First-principles data

Pd$_5$Sn$_2$ [Cccm, No. 66] by r2SCAN meta-GGA -> interband ε2 (3 eV) 9.8, interband ε2 (5 eV) 5.9
Hf$_4$GaC$_2$ [Cmcm, No. 63] by r2SCAN meta-GGA -> interband ε2 (0.5 eV) 24, interband ε2 (0.75 eV) 29, interband ε2 (1 eV) 23, interband ε2 (1.25 eV) 17, interband ε2 (1.5 eV) 15, interband ε2 (2 eV) 14
La$_2$Ag$_4$Zn$_3$In [P$\bar{4}$m2, No. 115] by r2SCAN meta-GGA -> interband ε2 (0.5 eV) 108, interband ε2 (0.75 eV) 42, interband ε2 (1 eV) 30, interband ε2 (1.25 eV) 18, interband ε2 (1.5 eV) 16, interband ε2 (2 eV) 11
1T-CrTe$_2$ by r2SCAN+rVV10 -> interband ε2 (0.5 eV) 19, interband ε2 (0.75 eV) 13, interband ε2 (1 eV) 13, interband ε2 (1.25 eV) 11, interband ε2 (1.5 eV) 9.4, interband ε2 (2 eV) 7.3
tetragonal C1 Ga1 Ti2 V1 [P4/mmm] by r2SCAN meta-GGA -> interband ε2 (0.5 eV) 46, interband ε2 (0.75 eV) 28, interband ε2 (1 eV) 25, interband ε2 (1.25 eV) 28, interband ε2 (1.5 eV) 22, interband ε2 (2 eV) 18
BaPtBi [C2/m, No. 12] by r2SCAN+rVV10 -> interband ε2 (0.5 eV) 17, interband ε2 (0.75 eV) 11, interband ε2 (1 eV) 13, interband ε2 (1.25 eV) 15, interband ε2 (1.5 eV) 15, interband ε2 (2 eV) 12
MnCo$_2$ZnC [P4/mmm, No. 123] by r2SCAN meta-GGA -> interband ε2 (0.5 eV) 35, interband ε2 (0.75 eV) 33, interband ε2 (1 eV) 25, interband ε2 (1.25 eV) 16, interband ε2 (1.5 eV) 14, interband ε2 (2 eV) 17
Nb14RuPt [Cmmm] by r2SCAN meta-GGA -> interband ε2 (3 eV) 18, interband ε2 (5 eV) 17
Ni$_{10}$GaB$_3$ [Fm$\bar{3}$m, No. 225] by r2SCAN meta-GGA -> interband ε2 (0.5 eV) 93, interband ε2 (0.75 eV) 67, interband ε2 (1 eV) 57, interband ε2 (1.25 eV) 38, interband ε2 (1.5 eV) 28, interband ε2 (2 eV) 20
CaCuAs2 [Cmcm] by r2SCAN meta-GGA -> interband ε2 (3 eV) 9.4, interband ε2 (5 eV) 8.5
AuInSn2 [Cmcm] by r2SCAN meta-GGA -> interband ε2 (3 eV) 9.0, interband ε2 (5 eV) 2.7
Sc2HfAl6 [P6/mmm] by r2SCAN meta-GGA -> interband ε2 (3 eV) 22, interband ε2 (5 eV) 10